triclinic C$_{40}$H$_{34}$N$_{4}$ in P$\bar{1}$, triclinic was studied in r2SCAN+rVV10, where its distance to the convex hull equals 186 meV/atom, its atomisation energy per atom equals 5.20 eV/atom and its ρ equals 1.36 g cm⁻³.

Within r2SCAN shifted to the HSE06 gap, trigonal CsRhSe$_{2}$O$_{8}$ in P$\bar{3}$, trigonal is found to have a n(0) of 1.84, an electronic part of the relative permittivity (ε$_{el}$) of 3.39, a refractive index at a wavelength of 589 nm of 1.88, a birefringence Δn at long wavelengths of 0.033, a birefringence at 589 nm of 0.042 and an Abbe's number of 27.

Within r²SCAN, monoclinic Ni$_{4}$TiZr$_{2}$As$_{4}$ in Pm, monoclinic is found to have a stiffness coefficient c$_{44}$ of 78.2 GPa, a stiffness coefficient c$_{55}$ of 59.6 GPa, a stiffness coefficient c$_{66}$ of 73.4 GPa, a stiffness coefficient c$_{15}$ of -1.4 GPa, a stiffness coefficient c$_{25}$ of -6.1 GPa and a stiffness coefficient c$_{35}$ of -11.8 GPa.

Within r2SCAN+rVV10 shifted to the HSE06 gap, orthorhombic SnGe$_{2}$Te$_{2}$Se in Cmc2$_{1}$, orthorhombic is found to have a n(0) of 3.66, an electronic part of the relative permittivity (ε$_{el}$) of 13.4, a refractive index at a wavelength of 589 nm of 4.76, a birefringence Δn at long wavelengths of 1.660, a birefringence at 589 nm of 3.441 and a direct-transition absorption onset at α = 1 × 10⁴ cm⁻¹ of 1.45 eV.

Within r²SCAN, orthorhombic cadmium selenate in Pmn2$_{1}$, orthorhombic is found to have an average volume of cadmium atoms by Bader partitioning of 14.8 Å³, an average volume of selenium atoms by Bader partitioning of 8.1 Å³ and an average volume of oxygen atoms by Bader partitioning of 14.6 Å³.

monoclinic GaNbP$_{2}$O$_{12}$S in Cc, monoclinic was studied in r2SCAN + spin-orbit coupling, where its valence-band spin splitting equals 0.00 meV and its spin-splitting energy ΔE (CB) equals 0.00 meV.

Within r2SCAN+rVV10, trigonal HfCaCl$_{6}$ in P$\bar{3}$1c, trigonal is found to have a rigidity modulus of 6.6 GPa, an E of 17.2 GPa, a Poisson ratio of 0.30, a ρ of 3.19 g cm⁻³, a bulk modulus −V(∂P/∂V) of 13.3 GPa and an A$_{U}$ of 0.84.

Within HSE06, orthorhombic NpY$_{2}$O$_{6}$ in Immm, orthorhombic is found to have a calculated minimum direct band gap of 2.57 eV and a calculated fundamental gap including spin–orbit effects of 2.13 eV.

Within r2SCAN + spin-orbit coupling, holes in the valence band of tetragonal In$_{2}$SiTe in I$\bar{4}$2d, tetragonal (remark: The undoped crystal's own electrons and holes change the coefficient by 10 μV/K or more up to 10¹⁸ per cm³ at 900 K, and the second set's often at heavier doping and lower temperature too. Those values hang on the gap, and on giving electrons and holes the same relaxation time. r2SCAN usually makes a gap too narrow. HSE06 gives these bands a gap of 0.98 eV) is found to have a thermopower at 900 K for a doping level of 1e+18 cm⁻³ of 491 μV/K, a thermopower at 900 K for a doping level of 1e+19 cm⁻³ of 429 μV/K, a thermopower at 900 K for a doping level of 1e+20 cm⁻³ of 246 μV/K and a thermopower at 900 K for a doping level of 1e+21 cm⁻³ of 106 μV/K.

monoclinic VKHSe$_{2}$O$_{7}$ in P2$_{1}$/m, monoclinic was studied in r2SCAN+U shifted to the HSE06 gap, where its n(0) equals 1.82, its electronic part of the relative permittivity (ε$_{el}$) equals 3.32, its refractive index at a wavelength of 589 nm equals 1.85, its birefringence Δn at long wavelengths equals 0.158, its birefringence at 589 nm equals 0.170 and its Abbe's number equals 37.

Te replacing Sb in chalcostibite copper antimony disulphide was studied in HSE06 (remark: further charges may be stable), where its E(+1/-1) - E$_{VBM}$ equals 0.76 eV and its E$_{CBM}$ - E(+1/-1) equals 0.86 eV.

Within HSE06 + spin-orbit coupling, the ZnTe–Cd$_{0.875}$Hg$_{0.125}$Se heterointerface grown on GaSb(001) is found to have a conduction band offset E$_{c}$(Cd0.875Hg0.125Se) − E$_{c}$(ZnTe) of -1.489 eV, a valence band offset E$_{v}$(ZnTe) − E$_{v}$(Cd0.875Hg0.125Se) of 0.669 eV, a calculated energy gap of ZnTe of 1.959 eV and a calculated energy gap of Cd0.875Hg0.125Se of 1.138 eV.

Within r²SCAN, Co2HfAl in Fm-3m is found to have a rigidity modulus of 108 GPa, an E of 265 GPa, a Poisson ratio of 0.23, a ρ of 9.80 g cm⁻³, a bulk modulus −V(∂P/∂V) of 162 GPa and an A$_{U}$ of 0.07.

Within HSE06 + spin-orbit coupling, holes in the valence band of rhombohedral indium(II) sulfide in R$\bar{3}$m, rhombohedral is found to have a thermopower at 900 K for a doping level of 1e+18 cm⁻³ of 610 μV/K, a thermopower at 900 K for a doping level of 1e+19 cm⁻³ of 412 μV/K, a thermopower at 900 K for a doping level of 1e+20 cm⁻³ of 221 μV/K and a thermopower at 900 K for a doping level of 1e+21 cm⁻³ of 72 μV/K.

Au6AlGe in I4/mmm was studied in r²SCAN, where its mean interband ε″ (800–2500 nm) equals 37.

monoclinic Ag$_{6}$PdCa$_{2}$ in C2/m, monoclinic was studied in r²SCAN, where its maximum ρλ over the transport axes equals 16.0 ×10⁻¹⁶ Ω m².

Within r²SCAN, Cu2MnGe in P4/mmm is found to have a ⟨q$_{Bader}$⟩(Cu) of -0.13 e, a ⟨q$_{Bader}$⟩(Mn) of 0.66 e and a ⟨q$_{Bader}$⟩(Ge) of -0.40 e.

orthorhombic AlZr$_{3}$N in Cmcm, orthorhombic was studied in r²SCAN, where its rms displacement of N along the a axis at 298 K equals 0.064 Å, its square root of the b-axis mean-square displacement of N at 298 K equals 0.068 Å and its √⟨u_c²⟩ of N at 298 K equals 0.068 Å.

Zn replacing Si in α-trisilicon tetranitride in P31c, trigonal was studied in r2SCAN, against HSE06's band edges, where its deepest defect transition level, from the nearer of the VBM and CBM equals 1.97 eV, its defect-related photoluminescence (PL) peak energy equals 3.39 eV and its classical barrier for nonradiative carrier capture equals 3.73 eV.

Mg5Zr in P4/mmm was studied in r²SCAN, where its main component V$_{zz}$ of the EFG tensor at Zr equals 5.34 ×10²¹ V/m², its Zr quadrupolar asymmetry parameter η$_{Q}$ equals 0.00, its magnitude of e²qQ/h at the Zr site equals 22.7 MHz and its highest NQR transition frequency for Zr equals 6.82 MHz.

HfTaSi in Pnma was studied in r²SCAN, where its magnetic moment per atom equals 0.00 μB/atom.

Within r2SCAN+rVV10, I4/mmm In(001) on Fm-3m PbS(100) is found to have a shortest interatomic distance across the interface of 2.74 Å.

Within r2SCAN+U+rVV10, monoclinic W$_{2}$CoCl$_{10}$ in Cc, monoclinic is found to have a net magnetization of 0.037 T.

C15 HfW2 in Fd-3m was studied in r²SCAN, where its rigidity modulus equals 103 GPa, its E equals 268 GPa, its Poisson ratio equals 0.31, its ρ equals 16.6 g cm⁻³, its bulk modulus −V(∂P/∂V) equals 232 GPa and its A$_{U}$ equals 0.08. In the lab, it shows a density of 16.8 g/cm³ (approximate).